Simulation summary

| formula | space group | system | method | VBM depth below vacuum [eV] |
|---|---|---|---|---|
| Cs$_3$NaPb$_4$ | Cmcm, No. 63 | (010) surface plane, Cs termination above 2 Pb, from the bulk band edges | DFT-HSE06 | 2.4 |
| Zr$_3$SiO$_8$ | I$\bar{4}$2m, No. 121 | (101) surface plane, O termination above Zr and O, from the bulk band edges | DFT-HSE06 | 7.2 |
| BiAlS$_3$ | P2$_1$/c, No. 14 | (001) surface plane, Bi termination above S and S, from the bulk band edges | r²SCAN+rVV10 | 5.1 |
| BaAs$_2$O$_6$ | C2/c, No. 15 | (010) surface plane, 2 O termination above As, from the bulk band edges | DFT-r2SCAN | 8.3 |
| Ca2CoWO6 | P21/c | (010) surface, ending in O over O, from the bulk band edges | r²SCAN+U | 6.3 |
| VSe$_2$H | - | isolated sheet, 180°-twisted bilayer, Se-on-H stacking | DFT (LDA) | 5.7 |
| C$_{10}$H$_{12}$Br$_4$N$_2$Pb | C2/m, No. 12 | (110) surface plane, PbBr$_2$ termination above 2 H, from the bulk band edges | r²SCAN+rVV10 | 5.9 |
| La$_3$InTe$_6$ | Cmc2$_1$, No. 36 | (110) surface plane, Te termination above LaTe, from the bulk band edges | r²SCAN+rVV10 | 5.2 |
| half-Heusler TaCoSn | - | (311) surface plane, Sn termination above Ta, from the bulk band edges | DFT-r2SCAN | 4.9 |
| lecontite (NH$_4$NaSO$_4$·2H$_2$O) | - | (101) surface plane, H (out of H$_5$NaO$_2$) termination above H (out of HO), N, H, H$_2$O, O (out of HO), H$_4$NaO$_2$ (out of H$_5$NaO$_2$) and O, from the bulk band edges | r²SCAN+rVV10 | 6.3 |
| Sr$_2$PO$_3$N | Pnma, No. 62 | (101) surface plane, 2 O termination above Sr, from the bulk band edges | DFT-r2SCAN | 4.5 |
| CsAgTe | Pmma | (001) surface | r²SCAN+rVV10 | 3.6 |